Simulation summary

Q: What does r2SCAN give for MgZn2-type SmOs2?
A: The ε′(633 nm) is -5.0 and the imaginary part of the dielectric constant at a wavelength of 633 nm is 36.

Q: What does r2SCAN give for Zn6Ga12Al [R-3]?
A: The ε′(633 nm) is -39 and the imaginary part of the dielectric constant at a wavelength of 633 nm is 27.

Task: estimate the r2SCAN result for PtAuGe3 [C2/m].
Answer: ε′(633 nm) -3.7 and imaginary part of the dielectric constant at a wavelength of 633 nm 25

Task: estimate the r2SCAN result for Mg4PdPt2 [R-3m].
Answer: ε′(633 nm) -12 and imaginary part of the dielectric constant at a wavelength of 633 nm 14

Q: What does r2SCAN give for K3Na2AlF9 [P-3m1]?
A: The ε′(633 nm) is 1.4 and the imaginary part of the dielectric constant at a wavelength of 633 nm is 0.02.

Task: estimate the r2SCAN result for Pd3Cu2Au8 [P2/m].
Answer: ε′(633 nm) -8.3 and imaginary part of the dielectric constant at a wavelength of 633 nm 15

Task: estimate the r2SCAN result for Sr3CaSi8 [R32].
Answer: ε′(633 nm) 19 and imaginary part of the dielectric constant at a wavelength of 633 nm 24

Q: What does r2SCAN give for SrGe2 [R-3m]?
A: The ε′(633 nm) is 19 and the imaginary part of the dielectric constant at a wavelength of 633 nm is 12.

Task: estimate the r2SCAN result for Mg4Rh3Zn [I4/mmm].
Answer: ε′(633 nm) -12 and imaginary part of the dielectric constant at a wavelength of 633 nm 16

Task: estimate the r2SCAN result for V2Pt [Fmmm].
Answer: ε′(633 nm) 6.6 and imaginary part of the dielectric constant at a wavelength of 633 nm 36

Q: What does r2SCAN give for WPd5Ag2 [I4/mmm]?
A: The ε′(633 nm) is -5.2 and the imaginary part of the dielectric constant at a wavelength of 633 nm is 37.

Q: What does r2SCAN+rVV10 give for Ba3In4Bi2 [C2/m]?
A: The ε′(633 nm) is 8.3 and the imaginary part of the dielectric constant at a wavelength of 633 nm is 21.

Q: What does r2SCAN give for Y2NiAl4Ge2 [I4/mmm]?
A: The ε′(633 nm) is 5.2 and the imaginary part of the dielectric constant at a wavelength of 633 nm is 18.

Q: What does r2SCAN give for Ta4WMo3 [Pmmm]?
A: The ε′(633 nm) is -2.9 and the imaginary part of the dielectric constant at a wavelength of 633 nm is 16.

Q: What does r2SCAN give for YPtZn3 [Cmcm]?
A: The ε′(633 nm) is -13 and the imaginary part of the dielectric constant at a wavelength of 633 nm is 10.

Task: estimate the r2SCAN result for Hf4Ni2AsP [Pm].
Answer: ε′(633 nm) 2.9 and imaginary part of the dielectric constant at a wavelength of 633 nm 15